First-principles data

* monoclinic ZrO2 (P21/c), Sr on Zr's site next to Sr on Zr's site: HSE (remark: shallow levels aren't counted) lowest charge at which the defect is stable -4 e
* pyrite-type osmium(IV) sulfide (Pa-3, no. 205): r²SCAN formation energy from the elements -0.50 eV per atom; vs measured: formation enthalpy = -35 kcal/mol (298 K)
* MgAlSiN3 (Cc, no. 9), temperature: 300: Boltzmann equation in PET-MAD, on a structure that the potential relaxed and DFT didn't average lattice thermal conductivity at 300 K from the Boltzmann transport equation with a machine-learned potential 69.89 W/(m·K), lattice thermal conductivity along the most conductive direction at 300 K from the Boltzmann transport equation with a machine-learned potential 76.64 W/(m·K), lowest principal lattice thermal conductivity (LTC) at 300 K from a phonon BTE calculation with a machine learning potential (MLP) 62.66 W/(m·K), anisotropy factor κ_lat(max)/κ_lat(min) at T = 300 K from the BTE with MLIP force constants 1.22, direction-averaged LTC in the isotopically pure limit at 300 K (MLP-based phonon BTE) 72.96 W/(m·K), MLIP-predicted mean relative line width of the phonon modes at 300 K from the Peierls-Boltzmann equation 0.35 %
* double perovskite Ba2YReO6 (210): r²SCAN surface energy γ 1.28 J m⁻²
* ZnCN2 (I-42d): r²SCAN (remark: signs depend on the cell's orientation) ionic contribution to the Pockels coefficient r63 1.00 pm/V, ionic contribution to the Pockels coefficient r41 -0.70 pm/V
* TiGeSi (C2/c, no. 15), dilute solid solution of arsenic: r²SCAN (remark: it replaces Si; with a chemical potential of -0.27 eV for the replaced atom) solution energy relative to the elemental solute -0.45 eV
* Tl2BaMo2O8 (R-3m, no. 166): r²SCAN (remark: has imaginary modes) most imaginary phonon frequency -56 cm^-1, maximum phonon frequency 923 cm^-1, highest long-wavelength LO phonon frequency ω_LO 923 cm^-1
* wurtzite aluminium nitride, N_{i}-Zr_{Al} pair: r²SCAN pair binding energy (Zr_{Al}^+1 + N_{i}^+1 -> (Zr_{Al}–N_{i})^+2, positive means attraction) -0.56 eV, pair binding energy (Zr_{Al}^+1 + N_{i}^0 -> (Zr_{Al}–N_{i})^+1, positive means attraction) 0.91 eV, pair binding energy (Zr_{Al}^+1 + N_{i}^-1 -> (Zr_{Al}–N_{i})^0, positive means attraction) 1.70 eV, pair binding energy (Zr_{Al}^-1 + N_{i}^-1 -> (Zr_{Al}–N_{i})^-2, positive means attraction) 2.94 eV